Calculated properties

film of Pd2B on InGaAs2 (110) | r2SCAN with HSE06 band edges (remark: this method failed its lab check) | electron barrier: -0.01 eV | hole barrier: 0.53 eV
SiC (110) (zinc blende type)–Bi (0001) interface | r2SCAN+rVV10 with HSE06 band edges | electron barrier: 0.60 eV
RhSi (110)/BaSrTi2O6 (100) [perovskite (110)] interface | r2SCAN+rVV10 with HSE06 band edges (remark: this method failed a lab check: a barrier's change between two metals on one substrate) | electron barrier: 0.08 eV | hole barrier: 3.22 eV
ThP (100)/Ba5Sb4 (100) interface | r2SCAN+rVV10 with HSE06 band edges (remark: this method failed a lab check: a barrier's change between two metals on one substrate) | electron barrier: 0.105 eV | hole barrier: 0.609 eV